Simulation summary

Ba₂CoZn₄ (space group I4/mmm) by DFT-r2SCAN -> mean Bader charge (Ba) 1.21 e, mean Bader charge (Co) -0.60 e, mean Bader charge (Zn) -0.46 e
RbNaTiF₆ (space group P312) by DFT-r2SCAN -> mean Bader charge (Rb) 0.94 e, mean Bader charge (Na) 0.91 e, mean Bader charge (Ti) 2.54 e, mean Bader charge (F) -0.73 e
LiCe₂HfS₅ (space group Cmc2₁) by DFT-r2SCAN -> mean Bader charge (Li) 0.87 e, mean Bader charge (Ce) 1.83 e, mean Bader charge (Hf) 2.09 e, mean Bader charge (S) -1.32 e
Sr₂BiO₄ (space group Pbam) by DFT-r2SCAN -> mean Bader charge (Sr) 1.58 e, mean Bader charge (Bi) 2.11 e, mean Bader charge (O) -1.32 e
PTe2O7 (space group Pca21) by DFT-r2SCAN -> mean Bader charge (P) 3.86 e, mean Bader charge (Te) 2.70 e, mean Bader charge (O) -1.32 e
Rb₂MnPo₂S₆ (space group P6₃/mcm) by r²SCAN+rVV10 -> mean Bader charge (Rb) 0.82 e, mean Bader charge (Mn) 1.29 e, mean Bader charge (Po) 1.47 e, mean Bader charge (S) -0.98 e
YAu₃F₁₂ (space group R3̄c) by DFT-r2SCAN -> mean Bader charge (Y) 2.48 e, mean Bader charge (Au) 1.59 e, mean Bader charge (F) -0.60 e
LiAl₅Se₈ (space group P4̄2m) by r²SCAN+rVV10 -> mean Bader charge (Li) 0.88 e, mean Bader charge (Al) 2.22 e, mean Bader charge (Se) -1.50 e
Ba₂Ta₂TeO₁₀ (space group Pbca) by DFT-r2SCAN -> mean Bader charge (Ba) 1.69 e, mean Bader charge (Ta) 2.95 e, mean Bader charge (Te) 3.46 e, mean Bader charge (O) -1.27 e
DyNiB₄ (space group I4/mmm) by DFT-r2SCAN -> mean Bader charge (Dy) 1.78 e, mean Bader charge (Ni) -0.10 e, mean Bader charge (B) -0.42 e
barium metatantalate (space group P4/mmm) by DFT-r2SCAN -> mean Bader charge (Ba) 1.58 e, mean Bader charge (Ta) 3.05 e, mean Bader charge (O) -1.28 e
TlBa₅I₅ (space group C2/m) by r²SCAN+rVV10 -> mean Bader charge (Tl) -2.25 e, mean Bader charge (Ba) 1.30 e, mean Bader charge (I) -0.85 e
ordered In₀.₂₅Ga₀.₂₅Al₀.₅Cl₂ (space group P3̄m1) by r²SCAN+rVV10 -> mean Bader charge (In) 0.85 e, mean Bader charge (Ga) 0.83 e, mean Bader charge (Al) 2.46 e, mean Bader charge (Cl) -0.82 e
NaTl₂BiF₆ (space group P2₁/c) by DFT-r2SCAN -> mean Bader charge (Na) 0.91 e, mean Bader charge (Tl) 0.87 e, mean Bader charge (Bi) 2.20 e, mean Bader charge (F) -0.81 e
LiTiCoGe (space group F-43m) by DFT-r2SCAN -> mean Bader charge (Li) 0.82 e, mean Bader charge (Ti) 1.23 e, mean Bader charge (Co) -1.08 e, mean Bader charge (Ge) -0.96 e
Pt₂RhAl (space group Cmmm) by DFT-r2SCAN -> mean Bader charge (Pt) -0.99 e, mean Bader charge (Rh) -0.11 e, mean Bader charge (Al) 2.09 e
Ir5InGa4 (space group P4/mmm) by DFT-r2SCAN -> mean Bader charge (Ir) -0.89 e, mean Bader charge (In) 0.84 e, mean Bader charge (Ga) 0.90 e
CaAgAu₂Zn₂ (space group P3̄m1) by DFT-r2SCAN -> mean Bader charge (Ca) 1.45 e, mean Bader charge (Ag) -0.05 e, mean Bader charge (Au) -1.03 e, mean Bader charge (Zn) 0.33 e
spinel zinc rhodate by DFT-r2SCAN -> mean Bader charge (Zn) 1.33 e, mean Bader charge (Rh) 1.36 e, mean Bader charge (O) -1.02 e
Mg₆Zn₂Ga (space group Immm) by DFT-r2SCAN -> mean Bader charge (Mg) 1.35 e, mean Bader charge (Zn) -2.54 e, mean Bader charge (Ga) -2.99 e
ordered Zr₀.₅Ti₀.₅Co (space group Fm3̄m) by DFT-r2SCAN -> mean Bader charge (Zr) 1.39 e, mean Bader charge (Ti) 1.28 e, mean Bader charge (Co) -1.33 e
Ba2Pd4Ga3Ge (space group P-4m2) by DFT-r2SCAN -> mean Bader charge (Ba) 1.27 e, mean Bader charge (Pd) -0.78 e, mean Bader charge (Ga) 0.22 e, mean Bader charge (Ge) -0.07 e
ordered In₀.₇₅Al₀.₂₅ (space group P4/mmm) by DFT-r2SCAN -> mean Bader charge (In) -0.05 e, mean Bader charge (Al) 0.15 e
Li2ZrN2 (space group P-3m1) by DFT-r2SCAN -> mean Bader charge (Li) 0.85 e, mean Bader charge (Zr) 2.30 e, mean Bader charge (N) -2.00 e
Sc₇Au₃N₂ (space group Cmmm) by DFT-r2SCAN -> mean Bader charge (Sc) 1.60 e, mean Bader charge (Au) -2.40 e, mean Bader charge (N) -2.00 e
Hf₂CoP (space group P2₁/m) by DFT-r2SCAN -> mean Bader charge (Hf) 1.54 e, mean Bader charge (Co) -1.44 e, mean Bader charge (P) -1.64 e
Sr₃VN₃ (space group Cmcm) by DFT-r2SCAN -> mean Bader charge (Sr) 1.41 e, mean Bader charge (V) 1.10 e, mean Bader charge (N) -1.78 e
ZnInCl5 (space group C2/c) by r²SCAN+rVV10 -> mean Bader charge (Zn) 1.20 e, mean Bader charge (In) 1.77 e, mean Bader charge (Cl) -0.59 e
C₁₄H₁₇N₃O₃ (space group P1̄) by r²SCAN+rVV10 -> mean Bader charge (C) 0.15 e, mean Bader charge (H) 0.07 e, mean Bader charge (O) -0.72 e, mean Bader charge (N) -0.39 e
Zr₆CoAu₂ (space group P6̄2m) by DFT-r2SCAN -> mean Bader charge (Zr) 1.04 e, mean Bader charge (Co) -2.08 e, mean Bader charge (Au) -2.07 e
C₂₄H₁₀Cl₄N₂ (space group C2/c) by r²SCAN+rVV10 -> mean Bader charge (C) 0.10 e, mean Bader charge (H) 0.06 e, mean Bader charge (N) -1.24 e, mean Bader charge (Cl) -0.14 e
SrPdCuSi₂ (space group I4̄m2) by DFT-r2SCAN -> mean Bader charge (Sr) 1.37 e, mean Bader charge (Pd) -0.84 e, mean Bader charge (Cu) -0.18 e, mean Bader charge (Si) -0.17 e